Calculated properties

WC gives Cd5PbSSe5 (R3) a unit cell volume (hexagonal axes, Z = 3) of 1019 Å³.